## YAl3N4 (space group Cmc21)
DFT-r2SCAN results
mass per unit volume: 4.02 g/cm^3
decomposition energy (negative if stable): 124 meV per atom
cohesive energy (E<sub>coh</sub>): 5.85 eV/atom

## non-crystalline lanthanum aluminum oxynitride (Al/(La+Al) = 0.48, N/(N+O) = 0.18)
r2SCAN+rVV10 results
remark: a learned potential made the glass
dens.: 5.02 g/cm^3

## Ba<sub>3</sub>CaO<sub>9</sub>TiW (space group P6<sub>3</sub>mc)
DFT-r2SCAN results
mass per unit volume: 6.12 g/cm^3

## BeScAlO4 (space group Pnma), no spin
r2SCAN+U results
mass per unit volume: 3.66 g/cm^3

## a-Mo–W (60 at.% Mo and 40 at.% W)
DFT-r2SCAN results
remark: a learned potential made the glass; some cells are partly ordered
dens.: 13.4 g/cm^3

## a-W–Ti (70 at.% W and 30 at.% Ti)
DFT-r2SCAN results
remark: a learned potential made the glass
mass density ρ<sub>m</sub>: 14.355 g/cm^3
mean coordination: 12.865
mean nearest-neighbour bond distance: 2.888 Å
formation energy per atom: 0.269 eV/atom

## non-crystalline silicon lanthanum oxynitride (La/(Si+La) = 0.49, N/(N+O) = 0.09)
a learned potential results
ρ<sub>mass</sub>: 4.616 g/cm^3
atom density: 68.350 atoms/nm³
mean cation coordination number: 5.657

## amorphous Ti30Nb26Ta24Hf20 oxide
r2SCAN+rVV10 results
remark: a learned potential made the glass
dens.: 5.95 g/cm^3

## SSn<sub>2</sub>Te (space group P2<sub>1</sub>/m)
DFT-r2SCAN results
mass per unit volume: 5.66 g/cm^3
decomposition energy (negative if stable): 40 meV per atom
cohesive energy (E<sub>coh</sub>): 3.27 eV/atom

## scandium magnesium silicide Sc<sub>4</sub>Mg<sub>11</sub>Si (space group P-6m2)
DFT-r2SCAN results
mass per unit volume: 2.18 g/cm^3
decomposition energy (negative if stable): 120 meV per atom
cohesive energy (E<sub>coh</sub>): 2.51 eV/atom
D(E<sub>F</sub>): 0.53 per eV per atom

## AsGa<sub>2</sub>S<sub>4</sub> (space group P4/nnc)
DFT-r2SCAN results
mass per unit volume: 3.60 g/cm^3

## TbOs4B4 (space group P42/n)
r2SCAN+rVV10 results
mass per unit volume: 14.24 g/cm^3
decomposition energy (negative if stable): 12 meV per atom
D(E<sub>F</sub>): 0.75 per eV per atom

## MnIn2I8 (space group C2/c)
r2SCAN+U+rVV10 results
mass per unit volume: 4.81 g/cm^3
decomposition energy (negative if stable): 24 meV per atom

## nickel copper germanide NiCuGe (space group P4/nmm)
DFT-r2SCAN results
remark: elastically unstable
mass per unit volume: 8.34 g/cm^3

## BCrF<sub>5</sub> (space group C2/c)
r2SCAN+U results
mass per unit volume: 2.73 g/cm^3
decomposition energy (negative if stable): -4 meV per atom

## intermetallic CrCo<sub>5</sub> (space group Amm2)
DFT-r2SCAN results
mass per unit volume: 8.84 g/cm^3

## non-crystalline Ge<sub>0.32</sub>As<sub>0.13</sub>Te<sub>0.55</sub>
r2SCAN+rVV10 results
remark: a learned potential made the glass
mass density ρ<sub>m</sub>: 5.369 g/cm^3
modulus of elasticity: 23.787 GPa
mean coordination: 2.776
mean nearest-neighbour bond distance: 2.642 Å
formation energy per atom: 0.064 eV/atom

## amorphous Al71B29 oxide
r2SCAN+rVV10 results
remark: a learned potential made the glass
dens.: 2.92 g/cm^3

## non-crystalline Al<sub>0.57</sub>Sr<sub>0.43</sub>O<sub>1.285</sub>
r2SCAN+rVV10 results
remark: a learned potential made the glass
mass density ρ<sub>m</sub>: 3.667 g/cm^3
modulus of elasticity: 83.145 GPa
mean cation coordination number: 5.100
mean nearest-neighbour bond distance: 2.216 Å
formation energy per atom: -3.234 eV/atom

## indium gallium aluminum phosphide In<sub>2</sub>GaAlP<sub>4</sub> (space group P3m1)
DFT-r2SCAN results
mass per unit volume: 4.059 g/cm^3
mean nearest-neighbour distance: 2.429 Å
unit cell dimension a: 4.008 Å
cell length c: 13.24 Å
average distance from the P site to its 4 nearest neighbors: 2.465 Å

## potassium uranium selenide KU<sub>2</sub>Se<sub>6</sub> (space group Immm)
r2SCAN+rVV10 results
mass per unit volume: 6.73 g/cm^3

## Sc6Ti7N12 (space group R-3)
DFT-r2SCAN results
mass per unit volume: 4.81 g/cm^3
decomposition energy (negative if stable): 32 meV per atom
cohesive energy (E<sub>coh</sub>): 6.56 eV/atom
D(E<sub>F</sub>): 0.35 per eV per atom

## F<sub>2</sub>TeV (space group P2/c)
r2SCAN+U+rVV10 results
mass per unit volume: 4.87 g/cm^3

## Cs2Cu2TiSiO6 (space group P2/c)
r2SCAN+rVV10 results
mass per unit volume: 4.51 g/cm^3
decomposition energy (negative if stable): 131 meV per atom
cohesive energy (E<sub>coh</sub>): 5.21 eV/atom